| Compound | Symmetry | Functional | Result |
|---|---|---|---|
| alpha-quartz GeO2 | P3121, No. 152 | PBEsol | conventional cell volume (Z = 3) 122.6 Å³; volume per atom 13.62 Å³ |
| TlInAl2Po4 | I422, No. 97 | r²SCAN | volume of the conventional unit cell (16 atoms) 538.2 Å³ |
| ZrSi2N4 | P61, No. 169 | r²SCAN | unit cell volume 505.3 Å³; number of atoms in the cell 42 |
| Te2TiO6 | P21/c, No. 14 | PBEsol | unit cell volume 290.2 Å³; number of atoms in the cell 18 |
| La3Y3In3Mg2Al | Imm2 | HSE06 | volume of the unit cell 677.0 Å³; number of formula units Z 2 |
| α-Cs3Sb2Cl9 | P-3m1, No. 164 | r²SCAN+rVV10 | unit-cell volume (14 atoms) 449.3 Å³; volume per atom 32.09 Å³ |
| WMo3Re4 | Pm, No. 6 | r²SCAN | volume of the unit cell 869.1 Å³; number of formula units Z 7 |
| LaAlH6 | R-3m, No. 166 | r²SCAN | cell volume (hexagonal axes) 231.8 Å³; number of atoms in the cell 24; volume per atom 9.660 Å³ |
| RaSrSTe | R3m, No. 160 | PBEsol | unit-cell volume (hexagonal axes) 423.0 Å³; number of formula units Z 3 |
| Bi4S3Se3 | Pm | rVV10 | unit cell volume 555.6 Å³; number of atoms in the cell 20; volume per atom 27.78 Å³ |
| Pb3Ge5Se2Te6 | Cm, No. 8 | PET-OMat-S (machine-learned potential) | unit cell volume (32 atoms) 965.9 Å³ |
| Cs2SeBr6 | Fm-3m, No. 225 | PBEsol | cell volume (Z = 4) 1219 Å³ |